Calculated properties

formula	symmetry	functional	remark	result
Pb3Nb4O13	R3m	r2SCAN meta-GGA	-	cell volume (hexagonal axes) 898.2 Å³; number of atoms in the cell 60
Li4VH4	I4/m	SevenNet-l3i5 (machine-learned potential)	not the ground state; doubtful: it relaxed to a cell whose proportions differ from the given one's by over 8%	volume of the unit cell 150.1 Å³; number of atoms in the cell 18; volume per atom 8.341 Å³
breyite (CaSiO3)	P-1	HSE06 hybrid DFT	-	cell volume V (30 atoms) 380.4 Å³
Gd2ScSi2	P4/mbm	r2SCAN meta-GGA	-	cell volume V 227.1 Å³; number of formula units Z 2; volume per atom 22.71 Å³
SnGe2Si3N8	Pm	r2SCAN meta-GGA	-	cell volume 166.3 Å³; number of formula units Z 1
Li2(OH)I	Pnma	r2SCAN meta-GGA	-	volume of the conventional unit cell 382.8 Å³; number of formula units Z 4
Mg2AuN	R-3m	PET-OMat-S (machine-learned potential)	-	volume of the unit cell (hexagonal axes) 178.7 Å³; number of atoms in the cell 12; volume per atom 14.89 Å³
PdTeSe	Pmn21	PET-OMat-S (machine-learned potential)	-	volume of the unit cell (6 atoms) 141.8 Å³; volume per atom 23.63 Å³
orthorhombic SrSnO3	Pnma	SevenNet-l3i5 (machine-learned potential)	-	unit-cell volume (Z = 4) 275.6 Å³; volume per atom 13.78 Å³
TaMoC	C2/m	r2SCAN meta-GGA	-	cell volume V (Z = 4) 157.8 Å³
LiGdP2S6	P-1	r2SCAN meta-GGA	-	conventional cell volume (Z = 2) 447.8 Å³
SrRhP	P-6m2	MACE-MPA-0 (machine-learned potential)	-	cell volume 65.06 Å³; number of formula units Z 1